crystal & space group & functional & remark & result \\
\hline
LiTlAgInSe$_4$ & I$\bar{4}$ & r²SCAN+rVV10 & - & unit-cell volume 435.2 Å³; number of formula units Z 2; volume per atom 27.20 Å³ \\
LuCuMn$_2$O$_4$ & P$\bar{3}$m1 & r²SCAN+U & - & unit cell volume (Z = 1) 110.9 Å³ \\
KCa$_2$InBr$_6$ & Amm2 & r²SCAN+rVV10 & - & unit-cell volume 630.8 Å³; number of atoms in the cell 20 \\
CoCu$_6$ & R$\bar{3}$m & DFT-PBEsol & - & conventional cell volume (hexagonal axes) 235.0 Å³; number of formula units Z 3 \\
TaWGe$_2$ & Pm & PET-OMat-S (machine-learned potential) & - & unit cell volume (4 atoms) 67.49 Å³ \\
Lu2CdS4 & Fd-3m & DFT-r2SCAN & - & volume of the unit cell (56 atoms) 1353 Å³ \\
InGa$_3$AlNAs$_4$ & Cm & DFT-r2SCAN & - & unit cell volume (20 atoms) 414.6 Å³; volume per atom 20.73 Å³ \\
Ta$_3$TiMo$_2$ & P4/mmm & MACE-MPA-0 (machine-learned potential) & - & unit cell volume 103.1 Å³; number of formula units Z 1 \\
LaAuTe2 & Pc & optPBE-vdW & - & volume of the unit cell 306.0 Å³; number of atoms in the cell 8 \\
Ti$_2$CrAg & P4/mmm & MACE-MPA-0 (machine-learned potential) & doubtful: it relaxed to a cell whose proportions differ from the given one's by over 8% & unit-cell volume 62.51 Å³; number of atoms in the cell 4 \\
RbLi4Ag3F12 & Im-3, No. 204 & DFT-r2SCAN & - & unit cell volume (40 atoms) 460.8 Å³ \\
NiAs-type BaO & P6$_3$/mmc & MS0 & - & cell volume 81.92 Å³; number of atoms in the cell 4 \\
TlNbTeO$_6$ & Ima2 & DFT-r2SCAN & - & volume of the unit cell 549.4 Å³; number of formula units Z 4; volume per atom 15.26 Å³ \\
SnS$_2$O$_8$ & C2/m & r²SCAN+rVV10 & - & conventional cell volume (Z = 2) 279.2 Å³ \\
Ca2SbPO6 & Fm-3m & SevenNet-0 (machine-learned potential) & - & volume of the conventional unit cell (40 atoms) 499.4 Å³; volume per atom 12.48 Å³ \\
ordered Hf$_{0.5}$Zr$_{0.5}$S$_2$ & P$\bar{3}$m1 & PET-OMat-S+D3(BJ) (machine-learned potential) & - & cell volume (6 atoms) 129.9 Å³ \\